Computed values

InAsO3 (space group R3m)
functional: DFT-PBEsol
electron band mass: 0.45 m_0

barium monofluorophosphate (space group P21/c)
functional: DFT-r2SCAN
electron band mass: 0.50 m_0

barium tantalum tungsten oxide (Ba2Ta3WO12) (space group R-3m)
functional: r2SCAN+U
electron band mass: 2.50 m_0

CsSmSe2 (space group R-3m)
functional: r2SCAN+rVV10
electron band mass: 0.48 m_0